* ZrSeH2 (R3m): WC unit cell volume (hexagonal axes, 12 atoms) 144.8 Å³
* NiIBr (No. 87): r2SCAN+rVV10 unit cell volume 666.0 Å³, number of atoms in the cell 24
* NaAlSbH (No. 160): PBEsol unit cell volume (hexagonal axes) 277.2 Å³, number of formula units Z 3
* Ta4Rh (No. 87): r²SCAN unit cell volume (Z = 2) 170.7 Å³, volume per atom 17.07 Å³
* Tl2HgSnSe4 (No. 121): HSE06+D3 unit cell volume (16 atoms) 426.1 Å³, volume per atom 26.63 Å³
* BaAuZnGa2 (I-4m2): r²SCAN unit cell volume 225.0 Å³, number of atoms in the cell 10, volume per atom 22.50 Å³
* Sm2YbCF4 (No. 166): r²SCAN unit cell volume (hexagonal axes) 367.0 Å³, number of atoms in the cell 24
* L-SbOF (Pnma): r²SCAN unit cell volume (Z = 4) 214.6 Å³
* In3Al5P6Bi2 (No. 160): PBEsol unit cell volume (hexagonal axes) 1184 Å³, number of formula units Z 3
* TiCu3Al2 (P63/mmc): PBEsol unit cell volume (Z = 2) 160.2 Å³
* MgHf2N3 (Pnma): r²SCAN unit cell volume (24 atoms) 268.8 Å³
* NbZr3N4 (Cmmm): PET-OMAD-S (machine-learned potential) unit cell volume (16 atoms) 183.1 Å³
* BaSrZr2O6 (No. 121): PBEsol unit cell volume 283.2 Å³, number of formula units Z 2
* SnPb2GeSe8 (No. 10): r2SCAN+rVV10 unit cell volume 326.1 Å³, number of atoms in the cell 12
* tetragonal CrB (I41/amd): PBEsol unit cell volume (16 atoms) 130.0 Å³
* Ba3LaAs2 (No. 71): MACE-MPA-0 (machine-learned potential) unit cell volume (12 atoms) 430.3 Å³, volume per atom 35.86 Å³